In8S7Se15W7 (R3) by r2SCAN meta-GGA -> net moment 0.00 μB per formula unit
Au3KS2 (P-3m1) by r2SCAN meta-GGA -> magnetic moment per formula unit 0.00 μB
Br3FeTl (Amm2) by DFT (PBE) -> total spin moment 0.00 μB/formula unit
Cu2I4TeZr (I4) by DFT (PBEsol) -> magnetic moment 0.00 μB per formula unit
MgO3Pd (R3c) by r2SCAN meta-GGA -> magnetic moment 0.00 μB per formula unit
GdY2Zn4Sn4 (Immm) by PBE+U -> net magnetic moment 0.00 μB per formula unit
Fe2NbRh3 (P4/nmm) by r2SCAN meta-GGA -> net magnetic moment 0.00 μB per formula unit
Ca2CuF8 (C2/m) by GAM (remark: other calculations of this phase find no net moment) -> net magnetic moment per formula unit 1.00 μB
Sr2MnCoO6 (P4/mmm) by DFT (PBEsol) (remark: other calculations of this phase find no net moment) -> total spin moment 5.37 μB/formula unit
silicon monoselenide (SiSe) (Cmcm) by HSE06+D3 -> net moment per formula unit 0.00 μB
Zn3WO6 (R-3) by r2SCAN+rVV10 -> magnetic moment 0.00 μB/formula unit
ZrCoNiSi2 (I-4m2) by PW91 (remark: other calculations of this phase find no net moment) -> magnetic moment 0.52 μB per formula unit
Ba4NiO5 (Immm) by r2SCAN+U -> net magnetic moment 0.00 μB/formula unit
H6MnPt (R-3) by HSE06 hybrid DFT -> net magnetic moment 0.00 μB per formula unit
GeS3Sc (R-3) by r2SCAN+rVV10 -> total magnetic moment per formula unit 0.00 μB
TaNbO4 (I41) by r2SCAN meta-GGA -> net moment 0.00 μB per formula unit